When rock-salt ZrN (Fm-3m) is calculated with r2SCAN, the conventional cell volume is 96.57 Å³ and the number of formula units Z is 4.
When monoclinic aluminum tribromide (AlBr₃) (C2/m) is calculated with r²SCAN+rVV10, the conventional cell volume (16 atoms) is 430.0 Å³ and the volume per atom is 26.88 Å³.
When SrFeAlSe4 (P4/nbm) is calculated with PBEsol, the conventional cell volume (14 atoms) is 357.8 Å³.
When tetragonal PbLa₂S₄ (I4̄2d) is calculated with r2SCAN, the conventional cell volume (Z = 4) is 685.2 Å³.
When tetragonal WPt₅ (P4/mmm) is calculated with PET-OMat-S (machine-learned potential), the conventional cell volume (6 atoms) is 93.74 Å³.
When rhombohedral InGa₂Ge₃ (R3m) is calculated with r2SCAN, the conventional cell volume (hexagonal axes) is 838.8 Å³, the number of formula units Z is 6 and the volume per atom is 23.30 Å³.
We ran PBEsol on rhombohedral Hf₄Ru₂NiGa (R3̄m) and found that its conventional cell volume (hexagonal axes, Z = 3) is 402.8 Å³.
When orthorhombic In₂Ga₂SeS₃ (Fmm2) is calculated with r2SCAN, the conventional cell volume is 772.9 Å³ and the number of formula units Z is 4.
We ran r2SCAN on pyrochlore Ca₂Ru₂O₇ and found that its conventional cell volume (88 atoms) is 1060 Å³.
We ran PBE on D023 hafnium trialuminide and found that its conventional cell volume (Z = 4) is 275.0 Å³.
We ran PBEsol on tetragonal BaCa₂NP (P4/mmm) and found that its conventional cell volume (Z = 1) is 119.9 Å³.
When rhombohedral Zn₄TeSe₃ (R3m) is calculated with HSEsol, the conventional cell volume (hexagonal axes) is 568.8 Å³ and the number of formula units Z is 3.
We ran revPBE on rhombohedral BaCo₂AsPO₈ (R3) and found that its conventional cell volume (hexagonal axes) is 517.9 Å³, its number of atoms in the cell is 39 and its volume per atom is 13.28 Å³.
We ran PET-OMat-S (machine-learned potential) on TiCo2Al3 (P4/mmm) and found that its conventional cell volume (Z = 1) is 78.57 Å³.
When cubic CrZn (Pm3̄m) is calculated with PBEsol, the conventional cell volume is 26.89 Å³ and the number of formula units Z is 1.
We ran r2SCAN on Nb3CuAl3Si2 (P-62m) and found that its conventional cell volume is 133.3 Å³ and its number of atoms in the cell is 9.
We ran PBEsol on cubic RuRhInSn (F4̄3m) and found that its conventional cell volume is 260.5 Å³, its number of formula units Z is 4 and its volume per atom is 16.28 Å³.
We ran BLYP on orthorhombic rubidium tetrachlorocuprate (Rb₂CuCl₄) (Cmce) and found that its conventional cell volume (Z = 4) is 915.6 Å³ and its volume per atom is 32.70 Å³.
When rhombohedral Rh₃PdSi₄ (R3) is calculated with r2SCAN, the conventional cell volume (hexagonal axes, Z = 3) is 313.7 Å³.
When tetragonal Y₅RuCu₄ (P4/mmm) is calculated with MACE-MPA-0 (machine-learned potential), the conventional cell volume is 210.6 Å³ and the number of formula units Z is 1.
We ran r2SCAN on B2 CoGa and found that its conventional cell volume is 23.00 Å³ and its number of atoms in the cell is 2.
When TaRuPt4 (F-43m) is calculated with MS-B86bl, the conventional cell volume is 379.1 Å³ and the number of formula units Z is 4.
We ran r2SCAN on neodymium dititanate pyrochlore and found that its conventional cell volume is 1101 Å³ and its number of formula units Z is 8.
We ran r²SCAN+rVV10 on tetragonal YNiGa₃Ge (I4mm) and found that its conventional cell volume is 411.1 Å³ and its number of atoms in the cell is 24.